Computed values

Task: estimate the r²SCAN result for Ag13Ga5 [Pm].
Answer: volume of the unit cell 303.1 Å³, number of formula units Z 1 and volume per atom 16.84 Å³